When wurtzite zinc oxide (P6₃mc) is calculated with MACE-MPA-0+D3(BJ) (machine-learned potential), the unit cell volume (Z = 2) is 48.62 Å³.
When Rb₂(PF₆)Cl (C2/m) is calculated with r2SCAN meta-GGA, the unit cell volume is 375.4 Å³ and the number of formula units Z is 2.
When BaPbTa₂Se₆ (P4/mmm) is calculated with DFT (PBEsol), the unit cell volume (10 atoms) is 254.2 Å³.
When CsNaAg2Te2 (P-3m1) is calculated with r2SCAN+rVV10, the unit cell volume is 181.6 Å³ and the number of atoms in the cell is 6.
When K₂SBr₃I₃ (R3m) is calculated with PET-OMat-S (machine-learned potential), the unit cell volume (hexagonal axes, Z = 3) is 999.3 Å³.
We ran r2SCAN+rVV10 on C₆H₆LiNO₄ (P2₁/c) and found that its unit cell volume is 666.7 Å³, its number of atoms in the cell is 72 and its volume per atom is 9.260 Å³.
When Zr₁₂In₂BiAs (Fm-3) is calculated with DFT (PBEsol), the unit cell volume is 1370 Å³, the number of atoms in the cell is 64 and the volume per atom is 21.40 Å³.
When YTaRu₂Os₂Sn₂ (P-4m2) is calculated with r2SCAN meta-GGA, the unit cell volume (8 atoms) is 135.5 Å³.